Simulation summary

formula	space group	case	method	result
Ni2ThH2	P6/mmm, no. 191	-	r2SCAN	superconducting pairing gap 0.20 meV; relative width of the superconducting gap distribution 52 %; London magnetic penetration depth 46 nm; coherence length 360 nm; renormalized Sommerfeld coefficient γ_0(1 + λ_ep) 7.9 mJ/(K² mol of formula units); spin-summed Fermi-level DOS 0.44 per eV per atom
HgCd2S2Se	R3m	-	HSE06	volumetric mass density 5.858 g/cm3; mean distance to the closest neighbouring atom 2.577 Å; unit-cell edge length a 4.237 Å; length of lattice vector c 31.10 Å; average Cd-site bond length (4 nearest neighbors) 2.581 Å
Hf2CN4	P-3m1	-2% uniaxial strain along [0001]	vdW-DF-cx	calculated E_gap 2.5 eV
Nb5Mo	Cmmm	-	PBEsol	volume per atom 17 Å³ per atom